trigonal CaHfCl6 (P-31c) was studied in r2SCAN+rVV10 shifted to the HSE06 gap, where its direct absorption onset at α = 1 μm⁻¹ equals 5.67 eV, its theoretical absorption onset relative to the band gap equals 0.13 eV, its direct absorption onset at α = 10 μm⁻¹ equals 5.75 eV, its α_direct at λ = 589 nm equals 0.00 per μm and its maximum theoretical PV efficiency for a 0.5-micrometer-thick absorber (direct absorption only) equals 0.0 %.
A dilute Mn solute in Fe4Pt (I4/m) was studied in DFT-r2SCAN (remark: it replaces Fe; with a chemical potential of -0.06 eV for the replaced atom), where its solution energy E_sol (elemental solute reference) equals 0.06 eV.
Within DFT-r2SCAN, orthorhombic BaCaZr2O6 (Imm2) (remark: without LO-TO splitting) is found to have an ω_max(Γ) of 783 cm⁻¹.
Within DFT-PBEsol, monoclinic Ca4PtPd (C2/m) is found to have a lowest optical-branch frequency at the BZ center (negative for an imaginary mode) of 23.52 cm⁻¹.